Computed values

Q: What does HSE06 give for monoclinic Mg2NiSbO6 [P2_1/m]?
A: The calculated E_gap is 1.41 eV.

Task: estimate the AFQMC on cohesion (with the RPA's size correction) result for orthorhombic Be2PN3 [Cmc2_1].
Answer: AFQMC cohesive energy 5.37 eV/atom and fraction of the cohesive energy due to electron correlation 37 %

Task: estimate the r²SCAN+rVV10 and r²SCAN result for monoclinic Sr5SnSe6 [C2/m].
Answer: hole Fröhlich coupling constant 4.89, polaron binding energy for holes 108 meV and effective LO phonon energy ħω_LO 20 meV

Task: estimate the r²SCAN result for tetragonal LuGa2Al2 [I4/mmm] (biaxially strained by -1% in the (001) plane).
Answer: lattice parameter along the a axis 4.018 Å, volumetric mass density 6.758 g/cm³, average nearest-neighbour interatomic distance 2.607 Å, minimum first-shell coordination distance d_min of Ga 2.407 Å, longest Ga bond length in the first coordination shell 2.568 Å and out-of-plane strain normal to (001) 0.860 %

Task: estimate the r²SCAN+rVV10 result for rhombohedral Rb4KCe3Se8 [R-3m].
Answer: spin polarization P of the electric current 100 %

Q: What does r²SCAN give for orthorhombic Rh2Pt3Sn [Fddd]?
A: The calculated E_gap is 0.00 eV.

Q: What does r²SCAN give for La3Ga2Al9 [Immm]?
A: The modulus of rigidity is 48 GPa and the Young's modulus (Y) is 118 GPa.

Task: estimate the r²SCANh result for triclinic BiCu16In8Al7Se16S16 [P1].
Answer: volumetric mass density 4.92 g/cm³ and energy above the convex hull of competing phases 50 meV per atom